Compound & Space group & Case & Theory & Remark & Result \\
\hline
Mg4Sb2O9 & P-3c1 & - & r2SCAN, averaged at 300 K & - & average hole effective mass 4.01 m_0 \\
hexagonal LiBaAs & P6$_{3}$/mmc & - & DFT-LDA & - & elastic Debye temperature θ$_{D}$ 285.2 K \\
MoSeTe & - & freestanding sheet, two layers, turned 180°, Te over Se & vdW-DF & - & interlayer binding energy of the bilayer 0.215 J m-2 \\
orthorhombic Pb$_{2}$YCl$_{7}$ & Cmc2$_{1}$ & - & r2SCAN+rVV10 & - & density 4.87 g cm⁻³; E$_{hull}$ (compound itself excluded from the hull) 32 meV atom⁻¹; cohesive energy E$_{c}$ 3.90 eV/atom \\
double perovskite Pb$_{2}$MgTeO$_{6}$ & R$\bar{3}$ & - & DFT (PBE) & - & formation energy -1.42 eV/atom \\
tetragonal CoRuAl$_{2}$ & P4/mmm & - & DFT (PBE) & doubtful: it includes the strain energy of another functional's geometry & ΔH$_{mix}$ relative to RuAl (Pm$\bar{3}$m) and CoAl (Pm$\bar{3}$m) -11.79 meV atom⁻¹ \\
orthorhombic Ti$_{8}$Co$_{16}$Ga$_{3}$Ge$_{4}$C$_{2}$ & Fmmm & - & r2SCAN meta-GGA & - & max. atomic moment 1.18 μ_B; saturation magnetization 0.45 T; Fermi-level spin polarization magnitude 100 %; min(E$_{non}$-FM) − E$_{FM}$ 109 meV per magnetic atom \\
tetragonal Ag$_{2}$BC$_{2}$ & I4/mmm & - & DFT (PBEsol) & - & atomic volume 12.2 A^3/atom \\
CaIn3P3 & P3m1 & - & HSE06 hybrid DFT & - & HSE06 Fermi surface complexity factor for electrons 1.0; density of states effective mass for electrons m$_{de}$ with the HSE06 hybrid functional 0.16 m_0; HSE06 electron effective mass along the lightest direction 0.14 m_0; HSE06 electron effective mass along the heaviest direction 0.17 m_0; minimum vertical separation between the two lowest conduction bands near the CBM (HSE06) 0.40 eV; assured electron complexity factor (HSE06) 0.9 \\
rhombohedral Tl$_{2}$Cd$_{2}$Pt$_{3}$S$_{6}$ & R$\bar{3}$m & - & r2SCAN+rVV10 & - & atomic volume 22.2 A^3/atom \\
Al-doped 3C-SiC (10^18.05 cm⁻³) grown at 1600 °C with an anion share of 1 & - & - & VASP (PBEsol with hybrid band edges) & - & decimal logarithm of the hole number density per cubic centimetre 17.96; log10(compensating charge concentration [cm^-3]) 14.35; log₁₀ solid solubility (cm⁻³) 19.39; supersaturation Δμ -0.764 eV \\
tetragonal CaHF & P4/nmm & - & the Wannier-Mott model (on r2SCAN's masses and permittivity) & - & Wannier-Mott exciton radius 3.8 Å; excitonic binding energy E$_{B}$ from the Mott–Wannier model 0.669 eV \\